Simulation summary

GGA-PBEsol predicts that Ga$_{3}$B$_{3}$As$_{4}$Sb$_{2}$ in P3m1 (under biaxial strain of -3.6% in the (0001) plane) has a strain energy E$_{s}$ of 25.12 meV atom⁻¹ and an average in-plane stress (tensile positive) of -5.965 GPa.